DFT results

Formula & Space group & Theory & Work function Φ [eV] \\
\hline
Zn2V(11-20) surface & P6/mmm & r2SCAN+D4 & 4.63 \\